r2SCAN with HSE06 band edges predicts that an Ag/3C-SiC(001) Schottky junction (remark: this method failed its lab check) has an electron barrier of 0.50 eV and a hole barrier of 1.73 eV. In the lab, Ag on SiC (3C) shows a Schottky barrier for electrons of 0.4 eV (n-type, as-deposited contact). In the lab, Ag on SiC (6H) shows a Schottky barrier for holes of 1.15 eV (p-type, photoresponse). r2SCAN with HSE06 band edges gives interstitial Al in InAlN2 (Pna21) (in equilibrium with the phases into which the crystal would decompose) (remark: further charges may be stable) a formation energy with Fermi level in mid gap of 4.40 eV. r2SCAN+rVV10 with HSE06 band edges predicts that a vacancy on the gallium sublattice in cubic ordered Ga0.25Al0.75Sb (P-43m) (remark: further charges may be stable) has an emission width at 300 K (hole capture at charge -2) of 0.17 eV. r2SCAN, from the Fermi surface gives rhombohedral ordered Mg0.25Zn0.75Au (R3) a mean plasma frequency of 6.30 eV. r2SCAN+rVV10 predicts that La3Bi2Te (Immm) has a states at the Fermi level per eV per atom of its element (La 5d) of 0.53, a states at the Fermi level per eV per atom of its element (La 4f) of 0.096, a states at the Fermi level per eV per atom of its element (Bi 6s) of 0.002, a states at the Fermi level per eV per atom of its element (Bi 6p) of 0.084, a states at the Fermi level per eV per atom of its element (Te 5s) of 0.002 and a states at the Fermi level per eV per atom of its element (Te 5p) of 0.044. r²SCAN predicts that orthorhombic cobalt diphosphide (Pnnm) has a volume of 13.0 Å³/atom. PBEsol predicts that BaCuAuF6 (C2) has a magnetic moment of 0.00 μB/atom. PET-OMat-S (machine-learned potential) gives HgAl4As4Se (R3m) a volume of 24.7 Å³/atom. r²SCAN gives tetragonal SrAlAmO4 (I4mm) a nearest neighbours (Al–O) of 1.87 Å, a nearest neighbours (Am–O) of 2.37 Å and a nearest neighbours (Sr–O) of 2.43 Å. r²SCAN gives LaNiSn3 (Cmmm) (remark: metallic, and in good metals electrons carry most of the heat) a bulk over shear modulus of 1.63, a longitudinal sound speed of 4.33 km/s, a transverse sound speed of 2.51 km/s, a mean sound speed of 2.79 km/s, a Debye temperature of 286 K and a minimum lattice thermal conductivity of 0.62 W/(m K). r2SCAN+U+rVV10 gives rhombohedral Mg3CoCl8 (R-3m) an energy above hull of 2 meV/atom and a density of 2.64 g/cm³. BLYP predicts that PdSnSe2 (R-3m) has a density of states within about 0.2 eV of the Fermi level of 0.734 states/eV per atom and a mean Fermi velocity of 5.820 10⁵ m/s. r²SCAN predicts that triclinic C8H17NSSi (P-1) has a r2SCAN gap without the coupling of 3.01 eV. r²SCAN predicts that rhombohedral CaZr2Ni9 (R-3m) has a states at the Fermi level per eV per atom of its element (Ca 3d) of 0.24, a states at the Fermi level per eV per atom of its element (Zr 4d) of 0.66 and a states at the Fermi level per eV per atom of its element (Ni 3d) of 0.82. r²SCAN gives monoclinic VCrSi4 (1 2 1) (P2) a surface energy of 1.93 J/m2. HSE06 predicts that Na2AgBiS4 (I-4) has a volume of 28.0 Å³/atom. r²SCAN predicts that cubic SrYAl4 (F-43m) ((110) biaxial strain, ε = +0.5%) has a density of states within about 0.2 eV of the Fermi level of 0.542 states/eV per atom, an energy relative to the unstrained cell of 0.499 meV/atom and a mean in-plane stress, positive in tension of 0.717 GPa. r2SCAN+rVV10 gives monoclinic Ag2ZnSnTe3Se (Cm) a density of 5.94 g/cm³, an energy above competing phases of 74 meV/atom, a cohesive energy of 2.97 eV/atom and a states at Fermi level of 0.01 per eV per atom. HSE06+SOC predicts that p-type conduction in monoclinic ordered CuGa0.5Al0.5SeS (C2) has a highest power factor over relaxation time (with a coefficient of at least 100 microvolt per K, 300 K) of 13 ×10¹⁰ W/(m K² s). r2SCAN+rVV10 predicts that triclinic ordered Tl4Al2SiTe1.5Se5.5 (P1) has a density of 6.09 g/cm³, an energy above competing phases of 43 meV/atom and a cohesive energy of 3.51 eV/atom. r2SCAN+rVV10 gives amorphous 42.9Al2O3-57.1ZrO2 (mol%) (remark: a learned potential made the glass) a density of 4.254 g/cm³, a Young's modulus of 151.442 GPa, a mean coordination of the cations of 5.373, a mean bond length of 1.964 Å and a formation energy of -3.402 eV/atom. rVV10 predicts that orthorhombic mercury oxide ((001) biaxial strain, ε = +2%) has a computed band gap of 1.04 eV. Experiment gives unstrained HgO (Pnma) a band gap of 2.21 eV (300 K). r2SCAN+rVV10 predicts that monoclinic Sc5Se2 (C2/c) has a density of 4.16 g/cm³, an energy above competing phases of 77 meV/atom, a cohesive energy of 4.77 eV/atom and a states at Fermi level of 0.93 per eV per atom. PBEsol predicts that monoclinic CaMg2Ga2N4 (Cm) has a static dielectric constant of 17.7. r²SCAN gives hexagonal Sc6OsTe2 (P-62m) a unscreened plasma energy of free electrons of 1.76 eV, a least unscreened plasma energy over polarisations of 1.56 eV, a lowest plasmon of 15.34 eV, a plasmonic quality −ε1/ε2 at 633 nm of 0.27, a sunlight absorbed by an opaque piece of 48 % and a daylight through a 10 nm film of 40 %. r²SCAN gives hexagonal ScMnGe (P-62m) a mean Bader charge (Sc) of 1.52 e, a mean Bader charge (Mn) of 0.17 e and a mean Bader charge (Ge) of -1.69 e. r²SCAN gives monoclinic MnPd10 (C2/m) a magnetisation of 0.55 T and a spin polarisation at Fermi level of -56 %. r2SCAN+rVV10 gives bilayer CdI2O6 (remark: this method failed a lab check: normal stiffness) a normal stiffness of 106.5 GPa/nm. r2SCAN+rVV10 predicts that rhombohedral Cs2EuNb6Br18 (R-3) has a gap slope with pressure of -20.7 meV/GPa, a computed gap slope with log volume of 0.51 eV, a computed least direct gap slope with log volume of 0.51 eV, a log moment slope with log volume of -0.02 and a hydrostatic bulk modulus of 24.5 GPa. r²SCAN gives Mg2Pd3P2 (C2/m) a computed band gap of 0.00 eV. r²SCAN gives cubic HfNi4Au (F-43m) a permittivity at 633 nm (ε1) of -11 and a permittivity at 633 nm (ε2) of 24. r²SCAN gives tetragonal Y2Pd3AuGa4 (P-4m2) a permittivity at 633 nm (ε1) of -11 and a permittivity at 633 nm (ε2) of 10.